Calculated properties

1. PbS₂ (Pa-3, No. 205): r2SCAN+rVV10 unit cell volume 326.5 Å³, number of formula units Z 4
2. InGaN₂ (P3m1, No. 156): PET-OMat-S (machine-learned potential) unit cell volume 55.62 Å³, number of atoms in the cell 4
3. Cd₃SbClI₂ (Pm, No. 6): PBEsol unit cell volume (Z = 1) 261.4 Å³
4. Co2Au10In3Sn (Cm): r2SCAN (remark: doubtful) unit cell volume (Z = 2) 573.1 Å³, volume per atom 17.91 Å³
5. Ni₇Ga₂O₁₀ (P-3m1, No. 164): r2SCAN+U unit cell volume (19 atoms) 188.1 Å³
6. Bi2CdS4 (C2/m): rev-vdW-DF2 unit cell volume 688.5 Å³, number of formula units Z 4
7. kesterite Cu₂ZnSnS₄: HISS unit cell volume 319.2 Å³, number of formula units Z 2, volume per atom 19.95 Å³
8. Tl₂PbSe₂ (P-3m1, No. 164): r2SCAN+rVV10 unit cell volume 154.9 Å³, number of formula units Z 1
9. AlH₂P₃O₁₀·2H₂O (P2/c, No. 13): r2SCAN+rVV10 unit cell volume 435.6 Å³, number of atoms in the cell 44
10. Zr₂TiGe (Cmcm, No. 63): r2SCAN unit cell volume 304.1 Å³, number of atoms in the cell 16
11. CaMnAsH (P4/nmm, No. 129): PBEsol unit cell volume 116.5 Å³, number of atoms in the cell 8
12. Mg₁₁HgAs₈ (C2, No. 5): r2SCAN+rVV10 unit cell volume 1890 Å³, number of formula units Z 4